Computed values

We ran r²SCAN+D4 on RhSiTe in P-3m1 and found that its unit cell volume (6 atoms) is 123.3 Å³.
We ran r²SCAN+D3(BJ) on Sn3SeS5 in R3 and found that its unit cell volume (hexagonal axes) is 637.0 Å³ and its number of formula units Z is 3.
When Sc5SiTe4 in I4/m is calculated with DFT-r2SCAN, the unit cell volume is 493.4 Å³, the number of atoms in the cell is 20 and the volume per atom is 24.67 Å³.
We ran DFT-r2SCAN on Zn2GeSe4 in I-4 and found that its unit cell volume (Z = 2) is 334.5 Å³.
When K2Dy4Cu4S9 in C2/m is calculated with DFT-r2SCAN, the unit cell volume is 802.6 Å³ and the number of atoms in the cell is 38.
We ran EAM (force field) on Au3Cu in R-3m and found that its unit cell volume (hexagonal axes, 12 atoms) is 190.3 Å³.
We ran MACE-MPA-0 (machine-learned potential) on CoPt4Ni4 in I4/mmm and found that its unit cell volume (18 atoms) is 239.6 Å³.
When C15 CsBi2 is calculated with r²SCANh, the unit cell volume (24 atoms) is 933.8 Å³.
When SrMg3La2 in P4/mmm is calculated with DFT-r2SCAN, the unit cell volume (6 atoms) is 199.4 Å³.
When Cu3In in Pm-3m is calculated with OFR2, the unit cell volume is 54.54 Å³, the number of formula units Z is 1 and the volume per atom is 13.63 Å³.
When Na3Si17 in Fd-3m is calculated with HSEsol, the unit cell volume (Z = 8) is 3134 Å³.
When HgVAsO6 in P3 is calculated with r²SCAN+rVV10, the unit cell volume is 102.8 Å³, the number of formula units Z is 1 and the volume per atom is 11.42 Å³.
We ran DFT-PBEsol on HfPtPd2 in I4/mmm and found that its unit cell volume is 125.6 Å³ and its number of formula units Z is 2.
When CrTi2SiC4 in P3m1 is calculated with r²SCAN+rVV10, the unit cell volume (Z = 1) is 94.42 Å³.
When Cu2NF in P-4m2 is calculated with r²SCAN+rVV10, the unit cell volume (4 atoms) is 45.79 Å³ and the volume per atom is 11.45 Å³.
When YCrFeCoC in Pmmm is calculated with PET-OMat-S (machine-learned potential), the unit cell volume (5 atoms) is 63.03 Å³.